Simulation summary

Compound, Symmetry, System, Theory, Result
Zn4S2SeTe, P3m1, -, revTPSS, conduction-band effective mass 0.14 m₀
TiAs(10-10) surface, "P63/mmc, #194", -, r2SCAN, adsorption energy of the undissociated NH3 molecule with the r²SCAN meta-GGA -1.12 eV
ordered SnTe0.2Se0.8, "C2/m, #12", electron carriers, HSE06 + spin-orbit coupling, peak τ-scaled power factor σS²/τ at room temperature 18 ×10¹⁰ W/(m K² s); peak τ-scaled power factor σS²/τ at 600 K 40 ×10¹⁰ W/(m K² s); peak τ-scaled power factor σS²/τ at 900 K 70 ×10¹⁰ W/(m K² s)
Sm2O2Te, "I4/mmm, #139", -, r2SCAN, closest Sm–O contact distance 2.30 Å; closest Sm–Te contact distance 3.50 Å
Rb3ErNb2O8, "P-3m1, #164", -, r2SCAN shifted to the HSE06 gap, n⊥c (λ = 589 nm) 1.79; refractive index nc at 589 nm 1.85
CaSc2Pd2, "P4/mbm, #127", -, r2SCAN, density of electronic states at εF 0.76 per eV per atom
ordered CuAlTe0.5Se1.5, "C2, #5", "copper-on-aluminum antisite, in the growth environment that most promotes this defect", r2SCAN with HSE06 band edges, formation energy at the VBM for charge state -2 2.96 eV
ZnGa2SiAs4, "I-42m, #121", aluminum atom occupying a zinc lattice site, r2SCAN with HSE06 band edges, (1+/0) level relative to the valence band maximum 1.67 eV; (1+/0) level's depth below the conduction band minimum 0.01 eV